DFT results

We ran PBEsol+DMFT on scandium titanium tin nitride (Sc$_{2}$TiSnN) (P4/mmm, No. 123) and found that its Sommerfeld coefficient γ is 16.035 mJ/(mol K²).

We ran PBEsol+DMFT on scandium iron ruthenium silicide (Sc$_{3}$Fe$_{2}$RuSi$_{3}$) (Amm2, No. 38) (ε$_{biax}$ = -2.4% in the (001) plane) and found that its Sommerfeld coefficient γ is 15.480 mJ/(mol K²).

We ran DFT (r2SCAN) on Mg2CoIn3 (P63/mmc) and found that its hull distance is 198 meV atom⁻¹, its atomisation energy per atom is 2.46 eV/atom, its density of states at the Fermi energy is 0.40 per eV per atom, its γ$_{bare}$ is 5.64 mJ/(mol K²) and its ρ is 6.01 g/cm^3.

When the Ir-Ru compound IrRu$_{3}$ (P6$_{3}$/mmc, No. 194) is calculated with PBEsol+DMFT, the Sommerfeld coefficient γ is 8.328 mJ/(mol K²).

When Ag$_{3}$OsBr$_{6}$Cl$_{2}$ (C2/m, No. 12) is calculated with r²SCAN+rVV10, the hull distance is 32 meV atom⁻¹, the atomisation energy per atom is 2.86 eV/atom, the density of states at the Fermi energy is 0.13 per eV per atom, the γ$_{bare}$ is 3.7 mJ/(mol K²), the ρ is 5.60 g/cm^3 and the formation energy per atom including spin-orbit coupling is -0.395 eV/atom.

When Sc$_{4}$GeCBi (Cmcm, No. 63) is calculated with DFT (r2SCAN), the hull distance is 20 meV atom⁻¹, the atomisation energy per atom is 5.11 eV/atom, the density of states at the Fermi energy is 0.69 per eV per atom, the γ$_{bare}$ is 11.41 mJ/(mol K²), the ρ is 5.50 g/cm^3 and the formation energy per atom including spin-orbit coupling is -0.828 eV/atom.

When magnesium iridium boride (Mg$_{4}$Ir$_{2}$B$_{3}$) (C2/m, No. 12) is calculated with DFT (r2SCAN), the hull distance is 0.0 meV atom⁻¹, the atomisation energy per atom is 4.81 eV/atom, the density of states at the Fermi energy is 0.27 per eV per atom, the γ$_{bare}$ is 5.76 mJ/(mol K²), the ρ is 6.66 g/cm^3 and the formation energy per atom including spin-orbit coupling is -0.398 eV/atom.

When the Mg-Ti-Au-Pd compound MgTiAuPd (F-43m, No. 216) is calculated with PBEsol+DMFT, the Sommerfeld coefficient γ is 9.796 mJ/(mol K²).